Within r²SCAN, TmNiBi in F-43m is found to have an average electronic dielectric constant of 20.13.

Within r²SCAN, Bi4O4Se3 in Amm2 is found to have an average electronic dielectric constant of 11.07.

Ge4TeSe3 in Pmn2_1 was studied in r²SCAN+rVV10 and r²SCAN, where its average electronic dielectric constant equals 29.97.

Within r²SCAN, AgCuGa2Se4 in I-4 is found to have an average electronic dielectric constant of 8.94.